Simulation summary

MnIn₂TiO₆ [R3, No. 146] by r²SCAN+U -> Curie Weiss temperature 2.4 K
Ag5Mn2F12 [C2/m] by r²SCAN+U -> Curie Weiss temperature 66 K
Li₂Mg₃MnO₆ [C2/m, No. 12] by r²SCAN+U -> Curie Weiss temperature 5.4 K
Cs₂GdYTe₄ [P3̄m1, No. 164] by r²SCAN+rVV10 -> Curie Weiss temperature -8.2 K
Ti6CoSn2 [P-62m] by r²SCAN (remark: With all its spins parallel, the crystal lies 30 meV per spin above this order in r2SCAN, which is far less than in the model. So its spins don't follow the model, and none of these values can be relied on) -> Curie Weiss temperature -444 K
Li₃Fe₂Cl₈ [C2/m, No. 12] by r²SCAN -> Curie Weiss temperature 1.1 K
CuSO₄·3H₂O [Cc, No. 9] by r²SCAN+U+rVV10 -> Curie Weiss temperature -0.32 K
Rb2GeVF6 [Fm-3m] by r²SCAN+U -> Curie Weiss temperature 0.61 K
Co3FeS4 [P-43m] by r²SCAN -> Curie Weiss temperature -771 K
ZnVP₂O₇ [P1̄, No. 2] by r²SCAN+U -> Curie Weiss temperature -12 K
FrGdMnSe₃ [Cmcm, No. 63] by r²SCAN -> Curie Weiss temperature -149 K
YZr2Ti2 [P4/mbm] by r²SCAN (remark: With all its spins parallel, the crystal lies 8.9 meV per spin above this order in r2SCAN, which is far less than in the model. So its spins don't follow the model, and none of these values can be relied on) -> Curie Weiss temperature -30 K